At the r2SCAN level, CeScSi [I4/mmm] shows an E above hull of 4 meV per atom, a crystal binding energy relative to isolated atoms of 4.88 eV/atom, a total DOS at the Fermi energy of 1.01 per eV per atom, a Sommerfeld parameter γ from the bare DOS at EF of 7.17 mJ/(mol K²) and a density ρ of 4.77 g/cm^3.
According to r2SCAN, tetragonal Ga₃Au₄Ba₂Ge [P4̄m2] has an E above hull of 14 meV per atom, a crystal binding energy relative to isolated atoms of 3.62 eV/atom, a total DOS at the Fermi energy of 0.55 per eV per atom, a Sommerfeld parameter γ from the bare DOS at EF of 13.1 mJ/(mol K²), a density ρ of 9.77 g/cm^3 and a ΔEf with SOC of -0.615 eV/atom.
According to r2SCAN+rVV10, rhombohedral SnAgTeSe [R3̄m] has an E above hull of 72 meV per atom, a crystal binding energy relative to isolated atoms of 3.17 eV/atom, a total DOS at the Fermi energy of 0.29 per eV per atom, a Sommerfeld parameter γ from the bare DOS at EF of 2.72 mJ/(mol K²), a density ρ of 6.72 g/cm^3 and a ΔEf with SOC of -0.206 eV/atom.
According to r2SCAN+rVV10, Eu3TaAs3O [Pnma] has an E above hull of 0.0 meV per atom, a crystal binding energy relative to isolated atoms of 5.16 eV/atom, a total DOS at the Fermi energy of 0.14 per eV per atom, a Sommerfeld parameter γ from the bare DOS at EF of 2.64 mJ/(mol K²), a density ρ of 7.16 g/cm^3 and a ΔEf with SOC of -1.717 eV/atom.